DFT results

La2Mg4FeRh (Amm2) was studied in r²SCAN, where its electrons per atom (filled shells, La 5d) equals 2.8, its band centre from the Fermi level (filled shells, La 5d) equals -1.76 eV, its electrons per atom (filled shells, La 4f) equals 0.2, its band centre from the Fermi level (filled shells, La 4f) equals -1.38 eV, its electrons per atom (filled shells, Fe 3d) equals 6.8 and its band centre from the Fermi level (filled shells, Fe 3d) equals -2.41 eV. Within r²SCAN+rVV10, LiTlBiCl5 (C2/c) is found to have an electrons per atom (filled shells, Cl 3p) of 5.5 and a band centre from the valence band top (filled shells, Cl 3p) of -1.70 eV. Y2CoSn3 (Cm) was studied in r²SCAN, where its electrons per atom (filled shells, Y 4d) equals 2.2, its band centre from the Fermi level (filled shells, Y 4d) equals -2.11 eV, its electrons per atom (filled shells, Co 3d) equals 8.0, its band centre from the Fermi level (filled shells, Co 3d) equals -1.67 eV, its electrons per atom (filled shells, Sn 5s) equals 1.4 and its band centre from the Fermi level (filled shells, Sn 5s) equals -7.65 eV. Within r²SCAN, BaPdAuGa2 (P4/nmm) is found to have an electrons per atom (filled shells, Ga 4s) of 1.5, a band centre from the Fermi level (filled shells, Ga 4s) of -6.13 eV, an electrons per atom (filled shells, Ga 4p) of 2.3 and a band centre from the Fermi level (filled shells, Ga 4p) of -2.74 eV. Within r²SCAN+rVV10, HgGeSb2 (I-42d) is found to have an electrons per atom (filled shells, Sb 5s) of 1.7, a band centre from the Fermi level (filled shells, Sb 5s) of -9.67 eV, an electrons per atom (filled shells, Sb 5p) of 3.6 and a band centre from the Fermi level (filled shells, Sb 5p) of -3.10 eV. LaMgCrSnO6 (Pc) was studied in r²SCAN+U, where its electrons per atom (filled shells, La 5d) equals 1.2, its band centre from the valence band top (filled shells, La 5d) equals -3.56 eV, its electrons per atom (filled shells, La 4f) equals 0.2, its band centre from the valence band top (filled shells, La 4f) equals -2.57 eV, its electrons per atom (filled shells, Cr 3d) equals 4.1 and its band centre from the valence band top (filled shells, Cr 3d) equals -2.20 eV. TiCrNi14 (P4/mmm) was studied in r²SCAN, where its electrons per atom (filled shells, Ti 3d) equals 3.0, its band centre from the Fermi level (filled shells, Ti 3d) equals -2.90 eV, its electrons per atom (filled shells, Cr 3d) equals 5.1, its band centre from the Fermi level (filled shells, Cr 3d) equals -2.60 eV, its electrons per atom (filled shells, Ni 3d) equals 8.8 and its band centre from the Fermi level (filled shells, Ni 3d) equals -2.28 eV. Within r²SCAN, MgGaSn (P-1) is found to have an electrons per atom (filled shells, Ga 4s) of 1.4, a band centre from the Fermi level (filled shells, Ga 4s) of -6.30 eV, an electrons per atom (filled shells, Ga 4p) of 2.6, a band centre from the Fermi level (filled shells, Ga 4p) of -3.31 eV, an electrons per atom (filled shells, Sn 5s) of 1.5 and a band centre from the Fermi level (filled shells, Sn 5s) of -7.15 eV.